Calculated properties

At the r2SCAN+rVV10 level, SrTe2Cl in Cmcm shows a difference between the maximum and minimum plasma frequencies of 7.89 eV.